DFT results

We ran r2SCAN+U+rVV10 on Ag7Ca4Co15Mn6O42 (No. 143) and found that its V/N is 10.6 A^3/atom. When Au2O4Zn (No. 88) is calculated with hybrid DFT (HSE06), the calculated smallest direct gap is 2.82 eV, the calculated fundamental gap including spin–orbit effects is 2.74 eV and the calculated smallest direct gap including spin–orbit coupling (SOC) is 2.79 eV. We ran DFT (r2SCAN) on GeMg2O6Zr (No. 146) and found that its formation energy per atom is -2.88 eV atom⁻¹. When a dilute Si impurity in MgPPd5 (No. 123) is calculated with DFT (r2SCAN) (remark: it replaces P; with a chemical potential of -2.25 eV for the replaced atom), the dissolution energy from the elemental solute is -2.22 eV. We ran DFT (r2SCAN) on Ba2AlRuO6 (Fm-3m) and found that its E_above_hull is 28 meV/atom, its cohesion energy is 5.63 eV atom⁻¹ and its D_calc is 6.73 g/cm^3. When AsCdPt5 (No. 123) is calculated with hybrid DFT (HSE06), the minimum optical phonon frequency ω_min at the Γ point (imaginary modes negative) is 68.43 cm⁻¹. When Au2Cu4Sr3 (No. 12) is calculated with DFT (r2SCAN), the maximum ρλ over the transport axes is 24.8 ×10⁻¹⁶ Ω m². We ran DFT (r2SCAN) on Ag3AuBa2Zn4 (No. 115) and found that its width of the energy range where the principal components of Re ε differ in sign is 0.00 eV and its average interband dielectric loss factor ε″ over the 800–2500 nm band is 37. We ran DFT (r2SCAN) on In2Mg3Pd (No. 65) and found that its EFG tensor eigenvalue V_zz for Pd is 1.98 ×10²¹ V/m², its Pd quadrupolar asymmetry parameter η_Q is 0.27, its Pd NQCC (absolute value) is 31.6 MHz and its highest nuclear quadrupole resonance frequency of palladium is 9.35 MHz. We ran DFT (r2SCAN) on GeSc6 (No. 162) and found that its formation energy per atom is -0.10 eV atom⁻¹. We ran DFT (r2SCAN) on FeHf6Si2 (No. 189) and found that its Curie temperature T_C is 225 K, its MFA critical temperature T_c is 420 K, its Curie–Weiss temperature is 420 K and its magnon energy bandwidth is 176 meV. We ran MS-B86bl on the (110) facet of L21 CuNi2Sb (6.3 Å slab) and found that its electronic density of states near the Fermi level (within about 0.2 eV) is 0.598 states/eV per atom.